First-principles data

* AgPuTiS4 in Imma: r2SCAN mean energy of the filled titanium 3d states measured from the Fermi level -3.43 eV, S 3p orbital occupancy per atom 4.6, mean energy of the filled sulfur 3p states measured from the Fermi level -3.49 eV
* BiO(NO3) in Pcca: r2SCAN+rVV10 and r2SCAN band center of the strongest IR absorption 1559 cm^-1, integrated molar absorption coefficient of the strongest IR band 1563 km/mol, summed IR intensity ΣI_IR 6038 km/mol, highest polar LO phonon frequency 1639 cm^-1
* Ca3LaAu2 in Pmc21: r2SCAN visible transmittance T_vis at a film thickness of 10 nm 40 %, hyperbolic window width 0.00 eV, mean imaginary dielectric constant ε₂ due to interband transitions at wavelengths of 800 to 2500 nm 40
* KLiMnCl6 in P312, (11-20)-oriented surface, 12.5 Å thin film: HSE06 (remark: doubtful: the cell's symmetry or starting geometry may have kept it from a lower structure) calculated bandgap energy 0.43 eV
* CuO in P42/mmc: vdW-DF lowest zone-centre optic mode frequency (negative when imaginary) 153.1 cm^-1
* YVO4 in I41/amd, N incorporated on the O sublattice: r2SCAN with HSE06 band edges (remark: further charges may be stable) number of unpaired electrons per defect of charge +3 0.00, number of unpaired electrons per defect of charge +2 1, number of unpaired electrons per defect of charge 0 1, number of unpaired electrons per defect of charge -1 0.00
* Na4SrHg3F12 in Im-3: r2SCAN shifted to the HSE06 gap zero-frequency electronic refractive index 1.58, clamped-ion dielectric permittivity ε(∞) 2.48, n(589 nm) 1.60, Abbe no. 41, direct absorption onset at α = 1 μm⁻¹ 4.64 eV, calculated optical absorption onset relative to Eg 0.68 eV
* Pnnm Pd2B(010) on R3m BaTiO3(11-20): r2SCAN+rVV10 with HSE06 band edges (remark: this method failed a lab check: a barrier's change between two metals on one substrate) n-type SBH 0.23 eV, p-type SBH 3.44 eV
* Ca2YHfSb4 in P2/m: r2SCAN+rVV10 Ca 3d partial density of states at the Fermi level per eV per Ca atom 0.15, Y 4d partial density of states at the Fermi level per eV per Y atom 0.18, Hf 5d partial density of states at the Fermi level per eV per Hf atom 0.18, Sb 5s partial density of states at the Fermi level per eV per Sb atom 0.004, Sb 5p partial density of states at the Fermi level per eV per Sb atom 0.39
* Tl2TiF6 in P-3m1, (01-11)-oriented surface, top layer 2 F, then F: r2SCAN directionally averaged tensile surface stress 0.3 N/m
* LuIrAl in P-62m, -2.4% (0001) biaxial strain: r2SCAN lattice constant a 6.760 angstrom, unit-cell edge length c 4.105 angstrom, mass density 12.09 g/cc, average nearest-neighbour interatomic distance 2.680 angstrom, shortest Ir nearest-neighbour distance 2.615 angstrom, longest Ir–X distance (X = first-shell neighbor) 2.891 angstrom
* Rb2PuBr4F2 in C2/m: r2SCAN+rVV10 magnetisation μ0M 0.18 T
* Ca4Au5In in P4/mmm: r2SCAN ρλ along the worst axis 15.6 ×10⁻¹⁶ Ω m²
* antiperovskite Co3CuN: r2SCAN incompressibility K 214 GPa
* Nb2Fe3Pt in P63/mmc: r2SCAN mean atoms-in-molecules (AIM) charge on Nb 0.97 e, mean atoms-in-molecules (AIM) charge on Fe -0.09 e, mean atoms-in-molecules (AIM) charge on Pt -1.68 e
* Al (111)/B-type pentoxide-type Ta2O5 (111) interface: r2SCAN+rVV10 (remark: this method failed its lab check) W_sep 0.91 J m-2, interfacial work of adhesion (bounded above by 2γ of the metal) 0.91 J m-2, Young contact angle θY 97 deg